| compound | space group | system | theory | remark | result | lab value |
|---|---|---|---|---|---|---|
| In3AlSb2As2 | Pmm2 | - | rev-vdW-DF2 | doubtful: it includes the strain energy of another functional's geometry | mixing energy relative to In₃AlAs₄ and In₃AlSb₄ in the Pmm2 structure 20.58 meV per atom | - |
| Cr₂V₃B₆ | Cmmm | - | r²SCAN | - | net spin moment 0.00 μ_B/atom | - |
| Hf2TaSi2 | P4/mbm | (100) surface, 13.6 Å film | HSE06 | - | N(E) within ~0.2 eV of E_F 0.498 states/eV per atom | - |
| Ga₂SSe₂ | I4₁md | - | MN12-L | - | onset energy of strong light absorption (abs. coeff. 10/μm) 3.566 eV; 589 nm reflectivity 19.89 %; refractive index n (λ = 589 nm) 2.609; optical extinction coefficient at a wavelength of 589 nm 0.023; refractive index n (λ = 193 nm) 2.168; optical extinction coefficient at a wavelength of 193 nm 2.132 | - |
| Cd2Fe3O8 | C2 | - | r2SCAN+U | - | E above hull 86 meV per atom; mass per unit volume 5.73 g cm⁻³ | - |
| Pd₂Ca | P6₃/mmc | - | r²SCAN | - | wavelength at the reflectance minimum 480 nm; dip reflectivity R_dip 50 % | - |
| V₅Se₄ | C2/m | - | r²SCAN | - | slope of ln(magnetic moment) vs. ln(volume) 0.95; bulk modulus (K) 60.1 GPa | - |
| monoclinic magnesium wolframate | - | - | HSE06 | - | polycrystalline shear modulus G 65.6 GPa; E_iso 171 GPa; Poisson's ratio of a randomly oriented polycrystal 0.305; c11 231 GPa; c12 95.3 GPa; c13 101 GPa | - |
| rock-salt lead monotelluride | - | at T = 300 K | r2SCAN+rVV10 | - | lattice thermal conductivity 1.8 W m⁻¹ K⁻¹; lattice contribution to thermal conductivity in the isotopically pure limit 1.8 W m⁻¹ K⁻¹; κ_lat (grain size 100 nm) 1.6 W m⁻¹ K⁻¹; thermal diffusivity due to phonons 1.5 mm²/s; isochoric heat capacity per unit volume 1.20 MJ/(m³ K); heat-capacity-weighted mean anharmonic linewidth relative to frequency (%) 5.3 | thermal conductivity = 0.024 W/(cm K) (273 K) |
| non-crystalline Sn₀.₅Ge₀.₃W₀.₂O₂.₂ | - | - | r2SCAN+rVV10 | a learned potential made the glass | amorphous limit of thermal conductivity (Cahill–Pohl) at 300 K 0.71 W m⁻¹ K⁻¹; high-temperature minimum thermal conductivity (Cahill model) 0.76 W m⁻¹ K⁻¹; longitudinal sound speed c_L 3.80 km s⁻¹; transverse sound velocity 2.15 km s⁻¹ | - |
| Bi₂GeO₅ | Cmc2₁ | holes | r2SCAN+SOC | - | maximum power factor per unit relaxation time (PF/τ) at 300 K 8.0 ×10¹⁰ W/(m K² s); maximum power factor per unit relaxation time (PF/τ) at 600 K 18 ×10¹⁰ W/(m K² s); maximum power factor per unit relaxation time (PF/τ) at 900 K 22 ×10¹⁰ W/(m K² s) | - |
| InPt₃Sb₂ | Cmcm | - | r²SCAN | - | reflectivity (450 nm) 56 %; reflectivity (550 nm) 61 %; reflectivity (633 nm) 61 %; reflectivity (650 nm) 61 % | - |
| Sn₂TiS₂Se₄ | C2/m | - | HSE06+D3(BJ) | doubtful: the cell's symmetry or starting geometry may have kept it from a lower structure | calculated VBM–CBM gap 0.57 eV | - |
| AlMn₄Ti₃ | P4/mmm | - | r²SCAN | - | Ti 3d contribution to N(E_F) in states per eV per Ti atom 0.80; Mn 3d contribution to N(E_F) in states per eV per Mn atom 0.77; Al 3p contribution to N(E_F) in states per eV per Al atom 0.25 | - |
| CaUF6 | Fm-3m | - | r2SCAN+U | - | distance between the nearest uranium and fluorine atoms 2.19 Å; distance between the nearest calcium and fluorine atoms 2.25 Å | - |
| Zn₆Cu₂Pt | P3̄m1 | - | r²SCAN | - | electronic density of states at the Fermi level N(E_F) 0.19 per eV per atom | - |